Formula; Symmetry; Functional; Result
TaIr; Pmma; DFT-PBE; cell volume (4 atoms) 64.84 Å³
half-Heusler LiMgN; -; SCAN; "cell volume 121.0 Å³; number of formula units Z 4; volume per atom 10.09 Å³"
Ta2BS2; P-3m1; r2SCAN+rVV10; "cell volume 82.70 Å³; number of formula units Z 1; volume per atom 16.54 Å³"
Mn(CN2)2; P-3m1; r2SCAN+rVV10; cell volume (7 atoms) 78.40 Å³
tetragonal FeCo4Sn5; No. 123; DFT-PBEsol; "cell volume 149.8 Å³; number of formula units Z 1; volume per atom 14.98 Å³"
orthorhombic Hf4C3S; No. 65; SevenNet-0 (machine-learned potential); cell volume (Z = 2) 217.1 Å³
Pt2PdGe; Fmmm; DFT-PBEsol; cell volume (Z = 8) 474.5 Å³
cubic Sc6Sn2O; No. 225; revTPSS; cell volume (Z = 4) 707.6 Å³